Ca2YAgSe4 (P2/m); PBEsol; conventional cell volume (8 atoms) 193.2 Å³
Sn5Te4 (P-3m1, No. 164); r2SCAN+rVV10; conventional cell volume 277.1 Å³; number of atoms in the cell 9
rhombohedral lanthanum oxyfluoride; r2SCAN; conventional cell volume (hexagonal axes, Z = 6) 287.1 Å³
CaB4O7 (Pmn21); r2SCAN; conventional cell volume 193.7 Å³; number of formula units Z 2
LaH2Br (R-3m, No. 166); rev-vdW-DF2; conventional cell volume (hexagonal axes, 24 atoms) 443.7 Å³; volume per atom 18.49 Å³
Cr2CsF5 (P-62m, No. 189); r2SCAN+U; conventional cell volume (8 atoms) 139.0 Å³
AlCs2H4F (P4/mmm, No. 123); r2SCAN; conventional cell volume 161.2 Å³; number of formula units Z 1; volume per atom 20.15 Å³
Ta2SrK2O7 (I4/mmm, No. 139); r2SCAN; conventional cell volume (24 atoms) 344.6 Å³
TiTaSi2 (Immm); PBE; conventional cell volume 122.5 Å³; number of atoms in the cell 8
WTaCN (P3m1, No. 156); PBEsol; conventional cell volume (8 atoms) 84.82 Å³; volume per atom 10.60 Å³
Rb2CaMgSb2 (P-4m2); r2SCAN+rVV10; conventional cell volume 220.1 Å³; number of atoms in the cell 6
Ru2Al3Ga (C2); TM; conventional cell volume 164.5 Å³; number of formula units Z 2; volume per atom 13.70 Å³
Co2BC3 (Fmmm, No. 69); HSE12s (remark: doubtful: it relaxed to a cell whose proportions differ from the given one's by over 8%); conventional cell volume 407.5 Å³; number of formula units Z 8
Sc3Sb2 (R-3m); MACE-MPA-0 (machine-learned potential); conventional cell volume (hexagonal axes) 783.3 Å³; number of formula units Z 6; volume per atom 26.11 Å³
Pt2Ru (P-3m1, No. 164); LDA; conventional cell volume 42.58 Å³; number of formula units Z 1
GaBiO3 (I4/mcm, No. 140); r2SCAN; conventional cell volume (Z = 4) 230.2 Å³
TaBiSr2O6 (Fm-3m, No. 225); PBEsol; conventional cell volume 611.0 Å³; number of formula units Z 4; volume per atom 15.28 Å³
CuV5 (P4/mmm, No. 123); HSE06; conventional cell volume (6 atoms) 77.58 Å³
Sc2LuRb3Po6 (C2/m, No. 12); r2SCAN+D3(BJ)-ATM+SOC; conventional cell volume (Z = 2) 887.4 Å³
Pt8ZrSi4 (I4/mmm, No. 139); r2SCAN; conventional cell volume (26 atoms) 395.2 Å³
RuTa3 (Immm, No. 71); r2SCAN; conventional cell volume 134.1 Å³; number of formula units Z 2; volume per atom 16.76 Å³
In2Te3 (Imm2); HSE06; conventional cell volume (Z = 2) 372.4 Å³; volume per atom 37.24 Å³
Ni2Pt2W (C2/m, No. 12); PBEsol; conventional cell volume (Z = 2) 132.4 Å³
indium (R-3m, No. 166); HISS+SOC; conventional cell volume (hexagonal axes) 237.7 Å³; number of atoms in the cell 9
silicon carbide (P6_3/mmc, No. 194); MACE-MPA-0 (machine-learned potential); conventional cell volume 36.25 Å³; number of formula units Z 2
MgZnSiAl2 (I4mm, No. 107); PBEsol; conventional cell volume 175.9 Å³; number of formula units Z 2; volume per atom 17.59 Å³
PdCa2O2Cl2 (I4/mmm, No. 139); PBEsol; conventional cell volume 233.5 Å³; number of formula units Z 2; volume per atom 16.68 Å³
BiGeRuO7 (P1); r2SCAN+rVV10; conventional cell volume 1001 Å³; number of atoms in the cell 80; volume per atom 12.51 Å³
Sn3Nb5 (I4/mcm, No. 140); PET-OMAD-S (machine-learned potential); conventional cell volume (Z = 4) 608.9 Å³; volume per atom 19.03 Å³
iron (Fm-3m, No. 225); PBE (remark: doubtful); conventional cell volume 41.37 Å³; number of atoms in the cell 4; volume per atom 10.34 Å³
HgPdBa2O4 (P4/mmm, No. 123); LDA; conventional cell volume 142.2 Å³; number of atoms in the cell 8; volume per atom 17.77 Å³
Ta3YLa2O12 (C2/c, No. 15); r2SCAN; conventional cell volume 958.3 Å³; number of formula units Z 4